Calculated properties

Task: estimate the r2SCAN result for Y$_2$Hf$_3$Zn$_2$ (R3m) (remark: metallic, and in good metals electrons carry most of the heat).
Answer: Pugh's ratio B/G 1.80, P-wave velocity V$_P$ 3.95 km/s, S-wave velocity V$_S$ 2.23 km/s, mean sound velocity v$_m$ 2.48 km/s, characteristic Debye temperature Θ 263 K and lower limit of lattice thermal conductivity 0.59 W/(m·K)

Q: What does r2SCAN give for VMnCo2 (Fm-3m)?
A: The on-site magnetic moment m_V is -0.23 μB, the on-site magnetic moment m_Mn is 3.36 μB and the on-site magnetic moment m_Co is 1.51 μB.

Task: estimate the r²SCAN+SOC result for Sr3Ca3SnS8 (R-3m).
Answer: undoped a-axis Seebeck coefficient at 900 K -499 μV/K and intrinsic Seebeck coefficient along the c axis at 900 K -492 μV/K

Task: estimate the r2SCAN result for PtRhNiAl$_3$ (I4/mmm).
Answer: E$_{form}$ -0.94 eV per atom

Task: estimate the r²SCAN+rVV10 result for VRh$_3$(111) (Pm-3m) on a Cu(111) (Fm-3m) substrate, coincidence cell 2.
Answer: work of interfacial separation 3.90 J/m2, shortest nearest-neighbor distance across the interface 2.43 angstrom and work function difference (film minus the substrate) 0.307 eV

Task: estimate the r²SCAN+SOC result for La2ReO5 (I4/m) (remark: The undoped crystal's own electrons and holes change the coefficient by 10 μV/K or more up to 10¹⁹ per cm³ at 900 K, and the second set's often at heavier doping and lower temperature too. Those values hang on the gap, and on giving electrons and holes the same relaxation time. r2SCAN usually makes a gap too narrow. HSE06 gives these bands a gap of 1.98 eV).
Answer: undoped a-axis Seebeck coefficient at 600 K -550 μV/K, undoped a-axis Seebeck coefficient at 900 K -227 μV/K, intrinsic Seebeck coefficient along the c axis at 600 K 524 μV/K and intrinsic Seebeck coefficient along the c axis at 900 K 407 μV/K

Task: estimate the r2SCAN result for BaCu2In5 (Immm).
Answer: barium electric field gradient (V$_{zz}$) 3.48 ×10²¹ V/m², Ba-site field-gradient asymmetry parameter 0.34, unsigned quadrupole coupling constant (QCC) of Ba 19.9 MHz, highest Ba NQR frequency 10.1 MHz, copper electric field gradient (V$_{zz}$) 0.85 ×10²¹ V/m² and Cu-site field-gradient asymmetry parameter 0.15

Task: estimate the r2SCAN result for MgZr2Mn (P4/mmm).
Answer: product of resistivity and electron mean free path along the least favourable axis 19.5 ×10⁻¹⁶ Ω m² and charge-current spin polarization P$_j$ 30 %